Computed values

tetragonal ordered Ga0.5Al0.5N [P4/mmm] by PET-OMAD-S (machine-learned potential) -> isotropic shear modulus μ (Hill approximation) 171.1 GPa, E_Hill 410.9 GPa, elastic stiffness c11 509.5 GPa, elastic stiffness c12 18.85 GPa, elastic stiffness c13 159.1 GPa, elastic stiffness c33 367.5 GPa
monoclinic iron tetrafluoride [P2_1/c], double counting: following, kelvin: 600 by PBEsol+DMFT at 600 K -> minimum of the magnetic-ion character at the VBM and at the CBM (DMFT, 0 if gapless or if the gap is set by a wide band) 57 %
trigonal ZrWN [P3m1] by r2SCAN -> min. optical phonon freq. at Γ (imag. as negative) 123.2 cm-1, e-ph resistivity at 300 K (I ∥ ab) 27.25 μΩ·cm, ρph(300 K) along c 19.98 μΩ·cm, electron-phonon mass enhancement parameter λ 0.551, electron MFP at 300 K 5.590 nm
cubic LiWO3 [Pm-3m] by r2SCAN -> net spin moment 0.0 μB per atom